Computed values

AlSiCN [P3m1, #156], p-type carriers; HSE06 + spin-orbit coupling; thermopower S with 1e+18 carriers/cm³ at 300 K: 595 uV/K; thermopower S with 1e+19 carriers/cm³ at 300 K: 398 uV/K; thermopower S with 1e+20 carriers/cm³ at 300 K: 209 uV/K; thermopower S with 1e+21 carriers/cm³ at 300 K: 69 uV/K
Tl₂SiS₃ [P1̄, #2], p-type carriers; HSE06 + spin-orbit coupling; thermopower S with 1e+18 carriers/cm³ at 300 K: 590 uV/K; thermopower S with 1e+19 carriers/cm³ at 300 K: 392 uV/K; thermopower S with 1e+20 carriers/cm³ at 300 K: 201 uV/K; thermopower S with 1e+21 carriers/cm³ at 300 K: 54 uV/K